Calculated properties

ideal beta-cristobalite GeO2 by MACE-MPA-0 (machine-learned potential) => volume of the conventional unit cell 512.8 Å³, number of formula units Z 8
fcc Ir (#225) by r2SCAN => volume of the conventional unit cell (4 atoms) 57.17 Å³
rhombohedral lithium magnesium mercury nitride Li2MgHgN2 (#160) by PBEsol => volume of the conventional unit cell (hexagonal axes) 209.3 Å³, number of formula units Z 3, volume per atom 11.63 Å³
tetragonal Hf-Tl-Al-Bi compound HfTlAlBi2 (#115) by PBE => volume of the conventional unit cell 165.3 Å³, number of formula units Z 1
Y2PdGe (Amm2) by PET-OMat-S (machine-learned potential) => volume of the conventional unit cell (Z = 2) 184.0 Å³
orthorhombic Co-Ni-Cu-Al compound CoNiCuAl3 (#63) by r2SCAN => volume of the conventional unit cell (Z = 4) 292.1 Å³, volume per atom 12.17 Å³
orthorhombic Li3Ba3YSc2O9 (#20) by r2SCAN+rVV10 => volume of the conventional unit cell (72 atoms) 964.8 Å³, volume per atom 13.40 Å³
triclinic CsTlCu2Br3Cl (#1) by r2SCAN => volume of the conventional unit cell 273.0 Å³, number of formula units Z 1, volume per atom 34.12 Å³